- Hf3V3GeSi2 (P-62m): r²SCAN cell volume (Z = 1) 147.3 Å³, volume per atom 16.36 Å³
- manganese ditelluride (MnTe2) (Pa-3): PBEsol unit cell volume 247.2 Å³, number of formula units Z 4
- Pd12CuGa3 (P4/mmm): r²SCAN unit cell volume 232.5 Å³, number of atoms in the cell 16
- Hg2Mg2S3Se (P3m1): PBEsol conventional cell volume 198.8 Å³, number of atoms in the cell 8, volume per atom 24.85 Å³
- NbRuGa (P-62m): r²SCAN unit cell volume 139.0 Å³, number of formula units Z 3
- Zn2PBr (I-42d): r²SCAN+D3(BJ)-ATM volume of the unit cell 369.3 Å³, number of formula units Z 4
- Sn3MnO (Pm-3m): PBEsol cell volume V (Z = 1) 101.9 Å³, volume per atom 20.38 Å³
- neodymium oxysulfide (Nd2O2S) (P-3m1): r²SCAN (remark: doubtful: the cell isn't fully relaxed) cell volume V (5 atoms) 91.44 Å³
- Pa2N3F (P42/mcm): SCAN unit cell volume (Z = 2) 161.6 Å³, volume per atom 13.47 Å³
- Pt4In5Ga3 (P-43m): MACE-MPA-0 (machine-learned potential) conventional cell volume (12 atoms) 253.9 Å³, volume per atom 21.16 Å³
- Pb4Zn2Se3Te3 (Cm): PBEsol conventional cell volume 709.4 Å³, number of formula units Z 2
- SnSSe (Ima2): PBEsol+D3 (remark: doubtful: it relaxed to a cell whose proportions differ from the given one's by over 8%) volume of the conventional unit cell 346.1 Å³, number of formula units Z 4
- YIn3O6 (R3): PET-OMat-S (machine-learned potential) volume of the conventional unit cell (hexagonal axes, Z = 3) 409.8 Å³
- Ag3Au3Sn2 (R-3m): PBE volume of the conventional unit cell (hexagonal axes, Z = 3) 476.1 Å³
- Ba2AuAs (R3m): PBEsol volume of the unit cell (hexagonal axes) 435.3 Å³, number of atoms in the cell 12
- cadmium selenide (CdSe) (R3m): LDA volume of the conventional unit cell (hexagonal axes, Z = 15) 826.4 Å³
- Ag2Au6Sn (Imm2): SevenNet-l3i5 (machine-learned potential) conventional cell volume 337.9 Å³, number of atoms in the cell 18
- ZnTe (P63mc): r²SCAN unit cell volume 228.8 Å³, number of formula units Z 4
- CdHg4SeTe4 (R3m): PET-OMAD-S (machine-learned potential) volume of the unit cell (hexagonal axes) 1001 Å³, number of atoms in the cell 30, volume per atom 33.37 Å³
- Ge5Si3C2 (Cm): PET-OMat-S (machine-learned potential) unit cell volume (20 atoms) 348.5 Å³
- PbCo7F16 (I422): r²SCAN+U unit cell volume (Z = 2) 545.3 Å³, volume per atom 11.36 Å³
- Cr2Ta2C3 (C2/m): HSE03 cell volume V 149.4 Å³, number of formula units Z 2
- germanium dioxide (GeO2) (I213): PBE unit-cell volume (36 atoms) 787.0 Å³, volume per atom 21.86 Å³
- CaMg2 (P63/mmc): r²SCAN volume of the unit cell (Z = 4) 339.1 Å³
- ZrTi3Si2 (Fmm2): PBEsol unit-cell volume 386.1 Å³, number of formula units Z 4
- Co3Ga2 (P4/mmm): r²SCAN conventional cell volume (10 atoms) 115.9 Å³, volume per atom 11.59 Å³
- CsInTe2 (C2/c): optB88-vdW volume of the conventional unit cell 2797 Å³, number of atoms in the cell 64, volume per atom 43.71 Å³
- Pb2SeTe (R-3m): PET-MAD-S 1.6 (machine-learned potential) unit cell volume (hexagonal axes, 12 atoms) 388.6 Å³, volume per atom 32.38 Å³
- CdHgSe2 (P-4m2): Stillinger-Weber (force field) conventional cell volume 111.7 Å³, number of formula units Z 1, volume per atom 27.92 Å³
- Co5PdHfGe4 (Amm2): HSE06 volume of the unit cell 286.3 Å³, number of formula units Z 2, volume per atom 13.01 Å³
- MgY3Ga2 (P4/mmm): r²SCAN+D3(BJ)-ATM unit-cell volume (Z = 1) 142.9 Å³
- WMoGeSi3 (Amm2): PBEsol unit cell volume 164.6 Å³, number of formula units Z 2